## Pb2NiN2 [Fmmm]
LDA results
magnetic moment: 0.00 μB per formula unit

## CrTaO4 [Pmn21]
WC results
remark: another spin order may be lower
magnetic moment: 3.0 μB/formula unit

## TlNiAlF6 [P312]
mTASK results
magnetic moment per formula unit: 2.00 μB

## Sr3La2Ge3O12 garnet
r²SCAN results
total magnetic moment: 0.00 μB per formula unit